PtGeSi (space group P21/c) was studied in DFT (r2SCAN), where its G-modulus equals 34.3 GPa, its Young's modulus (Y) equals 94.9 GPa, its Poisson ratio (ν) equals 0.38, its ρ equals 9.28 g/cc, its B equals 131 GPa and its elastic anisotropy (universal index) equals 2.2. Within r²SCAN+rVV10, ordered Mg0.5Zn0.5Te (space group Pmn21) is found to have a G-modulus of 17.7 GPa, a Young's modulus (Y) of 47.0 GPa, a Poisson ratio (ν) of 0.32, a ρ of 4.67 g/cc, a B of 44.6 GPa and an elastic anisotropy (universal index) of 0.83. Y2CoNiZn (space group Imm2) was studied in DFT (r2SCAN), where its G-modulus equals 34.6 GPa, its Young's modulus (Y) equals 91.7 GPa, its Poisson ratio (ν) equals 0.33, its ρ equals 6.51 g/cc, its B equals 87.6 GPa and its elastic anisotropy (universal index) equals 0.22. Within DFT (r2SCAN), ordered Hf0.5Zr0.5P (space group P63mc) is found to have a G-modulus of 88.1 GPa, a Young's modulus (Y) of 220 GPa, a Poisson ratio (ν) of 0.25, a ρ of 7.51 g/cc, a B of 146 GPa and an elastic anisotropy (universal index) of 0.61. Ti6NbRh5 (space group Immm) was studied in DFT (r2SCAN), where its G-modulus equals 69.2 GPa, its Young's modulus (Y) equals 186 GPa, its Poisson ratio (ν) equals 0.34, its ρ equals 8.27 g/cc, its B equals 196 GPa and its elastic anisotropy (universal index) equals 0.17. ScTi2AlN (space group P4/mmm) was studied in DFT (r2SCAN), where its G-modulus equals 69.7 GPa, its Young's modulus (Y) equals 181 GPa, its Poisson ratio (ν) equals 0.30, its ρ equals 4.06 g/cc, its B equals 150 GPa and its elastic anisotropy (universal index) equals 1.1. Nb3CuN (space group Cmcm) was studied in DFT (r2SCAN), where its G-modulus equals 81.8 GPa, its Young's modulus (Y) equals 219 GPa, its Poisson ratio (ν) equals 0.34, its ρ equals 8.38 g/cc, its B equals 222 GPa and its elastic anisotropy (universal index) equals 1.3. Within DFT (r2SCAN), LaYInAl (space group P4mm) is found to have a G-modulus of 27.9 GPa, a Young's modulus (Y) of 72.0 GPa, a Poisson ratio (ν) of 0.29, a ρ of 5.66 g/cc, a B of 56.9 GPa and an elastic anisotropy (universal index) of 3.3. Within r²SCAN+rVV10, TlEuS2 (space group R-3m) is found to have a G-modulus of 22.8 GPa, a Young's modulus (Y) of 58.4 GPa, a Poisson ratio (ν) of 0.28, a ρ of 6.58 g/cc, a B of 44.6 GPa and an elastic anisotropy (universal index) of 0.80. Ta4GeB (space group P4/nbm) was studied in DFT (r2SCAN), where its G-modulus equals 150 GPa and its Young's modulus (Y) equals 371 GPa. CuGaMo2O8 (space group C2/c) was studied in DFT (r2SCAN), where its G-modulus equals 58.8 GPa, its Young's modulus (Y) equals 158 GPa, its Poisson ratio (ν) equals 0.34, its ρ equals 5.92 g/cc, its B equals 164 GPa and its elastic anisotropy (universal index) equals 0.49. Co2Al2Si (space group P-3m1) was studied in DFT (r2SCAN), where its G-modulus equals 105 GPa and its Young's modulus (Y) equals 264 GPa. Within DFT (r2SCAN), monoclinic strontium carbide is found to have a G-modulus of 16 GPa and a Young's modulus (Y) of 43 GPa. BaZrWN4 (space group P21/m) was studied in DFT (r2SCAN), where its G-modulus equals 19.8 GPa, its Young's modulus (Y) equals 54.7 GPa, its Poisson ratio (ν) equals 0.38, its ρ equals 6.51 g/cc, its B equals 70.5 GPa and its elastic anisotropy (universal index) equals 25. Hf2CuGe2 (space group P4/mbm) was studied in DFT (r2SCAN), where its G-modulus equals 80 GPa and its Young's modulus (Y) equals 202 GPa. Within DFT (r2SCAN), Ir2CuGa3 (space group C2) is found to have a G-modulus of 57 GPa and a Young's modulus (Y) of 155 GPa. ThHf2N4 (space group Pnma) was studied in DFT (r2SCAN), where its G-modulus equals 110 GPa and its Young's modulus (Y) equals 281 GPa. Y3RuAg2 (space group P4/mmm) was studied in DFT (r2SCAN), where its G-modulus equals 35.2 GPa, its Young's modulus (Y) equals 92.7 GPa, its Poisson ratio (ν) equals 0.32, its ρ equals 7.24 g/cc, its B equals 83.5 GPa and its elastic anisotropy (universal index) equals 0.08. Sr2Rh4Ga3Sn (space group P-4m2) was studied in DFT (r2SCAN), where its G-modulus equals 31.4 GPa, its Young's modulus (Y) equals 85.4 GPa, its Poisson ratio (ν) equals 0.36, its ρ equals 7.68 g/cc, its B equals 102 GPa and its elastic anisotropy (universal index) equals 0.22. Within DFT (r2SCAN), HgIn2O4 (space group Fd-3m) is found to have a G-modulus of 41 GPa and a Young's modulus (Y) of 112 GPa. Ni2VGa (space group Fm-3m) was studied in DFT (r2SCAN), where its G-modulus equals 47.5 GPa, its Young's modulus (Y) equals 132 GPa, its Poisson ratio (ν) equals 0.39, its ρ equals 8.36 g/cc, its B equals 206 GPa and its elastic anisotropy (universal index) equals 15. Within DFT (r2SCAN), Pd2MoO6 (space group P42/mnm) is found to have a G-modulus of 71.2 GPa, a Young's modulus (Y) of 191 GPa, a Poisson ratio (ν) of 0.34, a ρ of 6.70 g/cc, a B of 193 GPa and an elastic anisotropy (universal index) of 2.7. Within DFT (r2SCAN), TiAsTe (space group Immm) is found to have a G-modulus of 69 GPa and a Young's modulus (Y) of 164 GPa. MnSi(BO3)2 (space group R-3) was studied in r²SCAN+U, where its G-modulus equals 95.1 GPa, its Young's modulus (Y) equals 242 GPa, its Poisson ratio (ν) equals 0.28, its ρ equals 3.84 g/cc, its B equals 169 GPa and its elastic anisotropy (universal index) equals 1.7. Sr2ScCrAsO3 (space group P4/nmm) was studied in DFT (r2SCAN), where its G-modulus equals 49.9 GPa, its Young's modulus (Y) equals 126 GPa, its Poisson ratio (ν) equals 0.26, its ρ equals 4.92 g/cc, its B equals 87.6 GPa and its elastic anisotropy (universal index) equals 0.34. Y3Rh3In2Sn (space group Amm2) was studied in DFT (r2SCAN), where its G-modulus equals 29.0 GPa, its Young's modulus (Y) equals 79.9 GPa, its Poisson ratio (ν) equals 0.38, its ρ equals 8.08 g/cc, its B equals 108 GPa and its elastic anisotropy (universal index) equals 1.1. PdSi64 (space group P-43m) was studied in DFT (r2SCAN), where its G-modulus equals 63 GPa and its Young's modulus (Y) equals 156 GPa. Within DFT (r2SCAN), Sr2ScTaO6 (space group P21/c) is found to have a G-modulus of 91 GPa and a Young's modulus (Y) of 231 GPa. SrAg3As2 (space group C2/m) was studied in r²SCAN+rVV10, where its G-modulus equals 26 GPa and its Young's modulus (Y) equals 69 GPa. C2H8I2N4S2 (space group C2/c) was studied in r²SCAN+rVV10, where its G-modulus equals 7.5 GPa, its Young's modulus (Y) equals 19.3 GPa, its Poisson ratio (ν) equals 0.28, its ρ equals 2.69 g/cc, its B equals 13.5 GPa and its elastic anisotropy (universal index) equals 1.5. Within DFT (r2SCAN), Ni3PdAl4 (space group P4/mmm) is found to have a G-modulus of 74.3 GPa, a Young's modulus (Y) of 195 GPa, a Poisson ratio (ν) of 0.31, a ρ of 6.54 g/cc, a B of 174 GPa and an elastic anisotropy (universal index) of 1.9. Within DFT (r2SCAN), Ca2Ni3Zn (space group P63/mmc) is found to have a G-modulus of 33.6 GPa, a Young's modulus (Y) of 89.1 GPa, a Poisson ratio (ν) of 0.33, a ρ of 5.57 g/cc, a B of 85.8 GPa and an elastic anisotropy (universal index) of 0.22.